First-principles data

Within vdW-DF3-opt2, LiDyS2 (R-3m) is found to have a density of 4.85 g/cm³.
Within DFT (PBE), In<sub>3</sub>P<sub>2</sub>As (P3m1, No. 156) is found to have a calculated widest gap near the Fermi level of 0.209 eV and a calculated gap between filled and empty levels of 0.209 eV.
Within r2SCAN meta-GGA, the sodium barium osmium phosphide NaBaOs<sub>4</sub>P<sub>4</sub> (Cmmm, No. 65) is found to have an energy of formation of -0.6 eV per atom.
intermetallic Mg<sub>2</sub>Ni<sub>5</sub>In<sub>3</sub> (R-3m, No. 166) was studied in DFT (PBEsol), where its net moment equals 0.0 μB per atom.
Within PBEsol with the coupling to phonons, intermetallic Nb<sub>5</sub>W (P-3m1, No. 164) is found to have a Sommerfeld coefficient γ of 30.65 mJ/(mol K²).
Within r2SCAN+rVV10, the cesium rubidium sulfide CsRbS (P4/nmm, No. 129) is found to have an energy of formation of -1.2 eV per atom.
Ga<sub>2</sub>AlP<sub>2</sub>As (I-4m2, No. 119) was studied in DFT-LDA, where its elastic constant C13 equals 63.96 GPa, its elastic constant C33 equals 128.3 GPa, its elastic constant C44 equals 61.33 GPa, its Poisson's ratio (Hill average) equals 0.265, its Vickers hardness (empirical estimate) equals 7.264 GPa and its longitudinal speed of sound in a polycrystal equals 6.104 km/s.
Sr3Fe9O16 (Cm) was studied in r2SCAN meta-GGA, where its volume equals 13 Å³ per atom.